Computed values

DD-RSH-CAM predicts that a F monovacancy in Ba2TiOF6 [Cc, #9] (position 4a, x/a = 0.32, y/b = 0.46, z/c = 0.05) (remark: further charges may be stable) has a transition level above valence band (+1/0) of 5.83 eV.
HSE06 hybrid DFT gives a W-on-Nb substitution in AgNb3O8 [Ibam, #72] (8j site at (0.24, 0.23, 0)) a transition level above valence band (+1/0) of 2.51 eV and a transition level below conduction band (+1/0) of 0.53 eV.
r2SCAN meta-GGA predicts that a C-on-O substitution in a-ZrO2 (site average) (remark: the same calculation in HSE06 failed its lab check; a learned potential made the glass) has a transition level above valence band (0/-2) of 2.38 eV, a transition level above valence band (+1/-2) of 2.38 eV and a transition level above valence band (+2/-2) of 2.33 eV.
r2SCAN meta-GGA predicts that an Al-on-Ga substitution next to a N-on-O substitution in monoclinic gallium sesquioxide (remark: Al_Ga–N_O(+3) has rearranged away from the named sites) has a transition level above valence band (+3/+1) of 0.08 eV.